First-principles data

According to hybrid DFT (HSE06), Rh3Sn (Pm-3m) has an elastic constant C44 of 123.0 GPa, a Poisson's ratio (Hill average) of 0.346, a longitudinal speed of sound in a polycrystal of 5.314 km/s, a transverse speed of sound in a polycrystal of 2.581 km/s and an elastic Debye temperature of 350.9 K.

According to MACE-MPA-0 (machine-learned potential), LaPd6Sb (P4/mmm) has an elastic constant C44 of 44.43 GPa, a Poisson's ratio (Hill average) of 0.366, a longitudinal speed of sound in a polycrystal of 4.156 km/s, a transverse speed of sound in a polycrystal of 1.912 km/s and an elastic Debye temperature of 245.4 K.